First-principles data

At the r2SCAN level, Cu4Pd7Sn [P-3m1, no. 164] shows a cell volume (Z = 1) of 171.6 Å³.
According to r2SCAN, O6TeTl2 [P312, no. 149] has a cell volume (9 atoms) of 121.0 Å³ and a volume per atom of 13.44 Å³.
According to LDA, rock salt IK has a cell volume (8 atoms) of 318.6 Å³.
According to PBE, AlN2Sc [P4/mmm, no. 123] has a cell volume of 40.82 Å³ and a number of atoms in the cell of 4.
At the PET-MAD-S 1.6 (machine-learned potential) level, CdP2Pb [I-42d, no. 122] shows a cell volume (Z = 4) of 432.2 Å³.
According to PBEsol, AsNaSr [F-43m, no. 216] has a cell volume of 364.0 Å³ and a number of atoms in the cell of 12.
According to r2SCAN, DyN6Tm5 [C2/m, no. 12] has a cell volume of 331.9 Å³ and a number of formula units Z of 2.
At the r2SCAN level, CoFeMgY [Pmma, no. 51] shows a cell volume of 149.7 Å³ and a number of atoms in the cell of 8.
At the LDA level, C49 Si2Ti shows a cell volume (Z = 4) of 163.3 Å³ and a volume per atom of 13.61 Å³.
At the MACE-MPA-0 (machine-learned potential) level, Cl5LiPb2 [P1, no. 1] (remark: doubtful) shows a cell volume of 249.6 Å³ and a number of formula units Z of 1.
According to PBE+D3(BJ), Cl4Ti [P2/c, no. 13] has a cell volume of 248.0 Å³, a number of atoms in the cell of 10 and a volume per atom of 24.80 Å³.
At the PBEsol level, As4BeCuSn2 [I-4, no. 82] shows a cell volume of 362.7 Å³, a number of formula units Z of 2 and a volume per atom of 22.67 Å³.